First-principles data

ZrIrGe (Pnma, orthorhombic)
functional: r2SCAN
unit-cell volume: 201.2 Å³
number of formula units Z: 4

Fe3Si4As3 (R-3m, rhombohedral)
functional: r2SCAN
conventional cell volume (hexagonal axes): 803.4 Å³
number of formula units Z: 6